Compound  Space group  System  Functional  Remark  Result
Ti3TeSe6  P-3m1, no. 164  -  r2SCAN+rVV10  elastically unstable  calculated density 5.24 g/cm3
InGeTe3  P-31m, no. 162  Sb-for-Te substitution  r2SCAN+rVV10 with HSE06 band edges  further charges may be stable  (+1/+3) transition level above the valence band 0.17 eV; (+1/+3) transition level below the conduction band 0.88 eV; (−1/+1) transition level above the valence band 0.46 eV; (−1/+1) transition level below the conduction band 0.60 eV
LiMgPdSn-type CoFeMnGe  -  -  r2SCAN  -  Ge 4s electron count per atom (filled states) 1.4; occupied Ge 4s band centre relative to EF -10.21 eV; Ge 4p electron count per atom (filled states) 3.4; occupied Ge 4p band centre relative to EF -4.68 eV
BiYSr2O6  R-3, no. 148  -  r2SCAN  -  calculated band gap 2.9 eV
Ta2PdS4Se2  C2/m, no. 12  -  rVV10  -  incompressibility 45 GPa
AuCuS4  P21/m, no. 11  -  r2SCAN shifted to the HSE06 gap  -  calculated optical absorption onset relative to Eg 0.56 eV; direct absorption edge (α = 10 μm⁻¹) 1.91 eV; direct contribution to the absorption coefficient at 589 nm 31 per μm; ideal solar cell efficiency η (thickness L = 0.5 μm, direct absorption) 17.1 %
CrIn2SbO8  Cmmm, no. 65  -  r2SCAN+U  -  B/G 2.31; vl 7.01 km s⁻¹; transverse sound velocity 3.67 km s⁻¹; mean sound velocity vm 4.11 km s⁻¹; ΘD 540 K; minimum lattice thermal conductivity κ_min 1.6 W/mK
Cd2PbCs2Te4  C2/m, no. 12  -  r2SCAN+rVV10  -  zz component of the Cs electric-field-gradient tensor in its principal axis system -2.58 ×10²¹ V/m²; quadrupole asymmetry parameter for cesium 0.02; modulus of the cesium nuclear quadrupole coupling e²Qq/h 0.214 MHz; Cs NQR frequency ν_NQR (highest line) 0.046 MHz; zz component of the Pb electric-field-gradient tensor in its principal axis system 24.9 ×10²¹ V/m²; quadrupole asymmetry parameter for lead 0.02
FrBS2  R-3c, no. 167  -  r2SCAN+rVV10  -  volume per atom 31 Å³/atom
TaAs(103) (I41md) on Sb2Se3(101) (Pnma)  -  -  r2SCAN+rVV10  this method failed a lab check: work of separation  interface separation energy 0.651 J m⁻²
film of TaB2(0001) (P6/mmm) on BeAl2O4(100) (Pnma), fit 2  -  -  r2SCAN+rVV10 with HSE06 band edges  this method failed a lab check: a barrier's change between two metals on one substrate  Ec − EF at the interface 4.41 eV; EF − Ev at the interface 3.99 eV
PtMn2Te6  P-31m, no. 162  -  r2SCAN+rVV10  metallic, and in good metals electrons carry most of the heat  B/G 2.08; vl 2.87 km s⁻¹; transverse sound velocity 1.55 km s⁻¹; mean sound velocity vm 1.73 km s⁻¹; ΘD 174 K; minimum lattice thermal conductivity κ_min 0.38 W/mK
P3221 SiO2(10-10) on P42/mnm MgF2(110)  -  -  r2SCAN+rVV10  -  minimum atom–atom distance between film and substrate 1.61 Å
MoNb2S6  C2/m, no. 12  -  r2SCAN+rVV10  -  mean Mo Bader volume 13.2 Å3; mean Nb Bader volume 11.7 Å3; mean S Bader volume 23.2 Å3
IrCoCa2O6  P-1, no. 2  -  r2SCAN+U  -  separation of the two highest valence bands in the VBM spin channel 0.07 eV
PaOsPO  P4/nmm  -  r2SCAN  -  P 3p electron count per atom (filled states) 3.3; centre of gravity of the occupied P 3p states with respect to the top of the valence band -5.33 eV; O 2p electron count per atom (filled states) 4.6; centre of gravity of the occupied O 2p states with respect to the top of the valence band -6.10 eV